Q: What does DFT (r2SCAN) give for GdFeNi4 (10-10) (space group P-6m2)?
A: The r2SCAN molecular adsorption energy of NH3 is -0.83 eV.